Calculations on La on Ba's site in BaTa2O6 (space group P-31m) with r²SCAN with HSE06 band edges yield a unpaired electrons (charge +1) of 0.00, a unpaired electrons (charge 0) of 1 and a unpaired electrons (charge -1) of 0.00.

Calculations on B vacancy in B2CS (space group I-42d) with r²SCAN with HSE06 band edges yield a unpaired electrons (charge +1) of 0.00, a unpaired electrons (charge 0) of 1 and a unpaired electrons (charge -1) of 2.

Calculations on Nb on V's site in V2O5 (space group Cc) (site 4a at 0.2 0.27 0.71) with r²SCAN with HSE06 band edges yield a unpaired electrons (charge +3) of 1, a unpaired electrons (charge +2) of 0.00 and a unpaired electrons (charge 0) of 0.00.

With r²SCAN with HSE06 band edges, we obtain for S on O's site in rutile SnO2 (space group P42/mnm) (remark: further charges may be stable) a unpaired electrons (charge +4) of 0.00, a unpaired electrons (charge +3) of 1, a unpaired electrons (charge +1) of 1 and a unpaired electrons (charge 0) of 0.00.

Calculations on lithium at the strontium position (Li_Sr) in ordered Sr0.5Ca0.5Se (space group P4/nmm, No. 129) with r²SCAN+rVV10 with HSE06 band edges (remark: further charges may be stable) yield a unpaired electrons (charge 0) of 1 and a unpaired electrons (charge -1) of 0.00.

Calculations on lithium at the zinc position (Li_Zn) in ZnP2S6 (space group C2/c, No. 15) with r²SCAN with HSE06 band edges (remark: further charges may be stable) yield a unpaired electrons (charge 0) of 1 and a unpaired electrons (charge -1) of 0.00.

Calculations on lanthanum at the calcium position (La_Ca) in gamma-calcium orthosilicate (Wyckoff site 4c, atomic coordinates 0.22, 0.25, 0.49) with r²SCAN with HSE06 band edges (remark: further charges may be stable) yield a unpaired electrons (charge +1) of 0.00 and a unpaired electrons (charge 0) of 1.

With r²SCAN with HSE06 band edges, we obtain for fluorine at the selenium position (F_Se) in Na2Se3 (disodium triselenide) (space group Pnma, No. 62) (Wyckoff site 4c, atomic coordinates 0.25, 0.25, 0.84) a unpaired electrons (charge +1) of 0.00, a unpaired electrons (charge 0) of 1 and a unpaired electrons (charge -1) of 0.00.

With r²SCAN with HSE06 band edges, we obtain for Cu on Zr's site in Cu4Zr7S16 (space group R3m) (site 9b at 0.17 0.83 0.89) (remark: further charges may be stable) a unpaired electrons (charge -1) of 2 and a unpaired electrons (charge -2) of 1.

With r²SCAN with HSE06 band edges, we obtain for Al on Si's site in Ca2ThSi8O20 (space group I422) a unpaired electrons (charge 0) of 1 and a unpaired electrons (charge -1) of 0.00.

Calculations on beryllium at the boron position (Be_B) in NaBS2O8 (space group P2/c, No. 13) with r²SCAN with HSE06 band edges (remark: further charges may be stable) yield a unpaired electrons (charge 0) of 1 and a unpaired electrons (charge -1) of 0.00.

With r²SCAN+rVV10 with HSE06 band edges, we obtain for a vacant antimony site (Va_Sb) in AlSb (aluminium antimonide) (space group F-43m, No. 216) (remark: further charges may be stable) a unpaired electrons (charge +1) of 0.00, a unpaired electrons (charge 0) of 1, a unpaired electrons (charge -1) of 0.00, a unpaired electrons (charge -2) of 1 and a unpaired electrons (charge -3) of 0.00.